First-principles data

We ran r2SCAN+rVV10 on the 121Sb Mössbauer resonance in rhombohedral La2BiSb [R-3m] and found that its antimony isomer shift referenced to InSb is 1.07 mm/s, its Sb Mössbauer quadrupole coupling constant e²qQ is 0.12 mm/s, its principal EFG component V_zz at the Sb site is -0.28 ×10²¹ V/m² and its quadrupole asymmetry parameter for antimony is 0.00.
When the 121Sb Mössbauer spectrum of In3SbTe6 [P21/m] is calculated with r2SCAN+rVV10, the antimony isomer shift referenced to InSb is -5.10 mm/s, the Sb Mössbauer quadrupole coupling constant e²qQ is 7.20 mm/s, the principal EFG component V_zz at the Sb site is -16.4 ×10²¹ V/m² and the quadrupole asymmetry parameter for antimony is 0.06.
When the 121Sb Mössbauer spectrum of Tl2MnSb2S6 [C2/m] is calculated with r2SCAN+rVV10, the antimony isomer shift referenced to InSb is -5.61 mm/s, the Sb Mössbauer quadrupole coupling constant e²qQ is -0.95 mm/s, the principal EFG component V_zz at the Sb site is 2.16 ×10²¹ V/m² and the quadrupole asymmetry parameter for antimony is 0.43.
When the 121Sb Mössbauer resonance in monoclinic AgSb2Se4 [C2/m] is calculated with r2SCAN+rVV10, the antimony isomer shift referenced to InSb is -6.09 mm/s, the Sb Mössbauer quadrupole coupling constant e²qQ is -1.56 mm/s, the principal EFG component V_zz at the Sb site is 3.55 ×10²¹ V/m² and the quadrupole asymmetry parameter for antimony is 0.15.
When the 121Sb Mössbauer resonance in tetragonal Zr5VSb2 [I4/mcm] is calculated with r²SCAN, the antimony isomer shift referenced to InSb is 2.00 mm/s, the Sb Mössbauer quadrupole coupling constant e²qQ is 5.81 mm/s, the principal EFG component V_zz at the Sb site is 13.2 ×10²¹ V/m² and the quadrupole asymmetry parameter for antimony is 1.